Simulation summary

According to r2SCAN+rVV10, Br$_{3}$Ge$_{2}$I (C2/m, monoclinic) has a monolayer ionization energy of 6.39 eV, an electron affinity (EA) of a single layer of 3.90 eV, a layer height h from lowest to highest nucleus of 3.99 angstrom, a basal spacing of the crystal of 6.53 angstrom and a shortest interatomic distance between layers of 3.97 angstrom.